First-principles data

Sc2V3O8 (P-1, #2) | r²SCAN+U | elastic modulus c44: 52.0 GPa | elastic modulus c55: 77.4 GPa | elastic modulus c66: 74.4 GPa | elastic modulus c14: 1.4 GPa | elastic modulus c15: -4.1 GPa | elastic modulus c16: 6.6 GPa
TlAgThSe3 (Cmcm, #63), 300 K | r²SCAN+rVV10 | median group velocity vg of the heat carriers in the most thermally resistive direction: 0.93 km/s | median lifetime of heat-carrying phonons along the direction of lowest thermal conductivity: 13 ps